| formula | symmetry | theory | result |
|---|---|---|---|
| MgBaF4 | R-3m | PBE | volume of the unit cell (hexagonal axes) 278.1 Å³; number of formula units Z 3 |
| BiMgRb | P4/nmm | HSE06 | volume of the unit cell (6 atoms) 216.5 Å³; volume per atom 36.08 Å³ |
| Al3NiPt | P3m1 | r2SCAN | volume of the unit cell (Z = 1) 73.93 Å³; volume per atom 14.79 Å³ |
| L12 AlCu3 | - | LDA | volume of the unit cell (Z = 1) 46.16 Å³ |
| Co3FeSc6Mg2 | I4mm | PET-OMat-S (machine-learned potential) | volume of the unit cell 433.6 Å³; number of formula units Z 2 |
| SnIn7Cu4 | P-43m | MACE-MPA-0 (machine-learned potential) | volume of the unit cell 264.8 Å³; number of atoms in the cell 12 |
| SnCl4 | P2/c | LDA | volume of the unit cell (10 atoms) 247.3 Å³ |
| Sn4Ge7C | P3m1 | HSE06 | volume of the unit cell (12 atoms) 298.1 Å³ |
| LiInTeSe | I212121 | r2SCAN+rVV10 | volume of the unit cell (16 atoms) 465.3 Å³ |
| CaNa12O7 | R-3 | r2SCAN+rVV10 | volume of the unit cell (hexagonal axes) 881.4 Å³; number of atoms in the cell 60; volume per atom 14.69 Å³ |
| VTiBiKO6 | Pma2 | r2SCAN | volume of the unit cell 263.8 Å³; number of formula units Z 2 |
| BiAs7Se12 | Pm | r2SCAN+D3(BJ) | volume of the unit cell 507.7 Å³; number of atoms in the cell 20 |
| Rh3DyC | Pm-3m | revPBE+U | volume of the unit cell (5 atoms) 73.78 Å³ |
| CeAs5 | P21/m | PET-OMat-S (machine-learned potential) | volume of the unit cell (12 atoms) 278.4 Å³ |
| AlHgCs2Br6 | Fm-3m | r2SCAN+rVV10 | volume of the unit cell 1308 Å³; number of atoms in the cell 40 |
| Au3Mg4Ge | R-3m | PBEsol | volume of the unit cell (hexagonal axes, 24 atoms) 421.4 Å³; volume per atom 17.56 Å³ |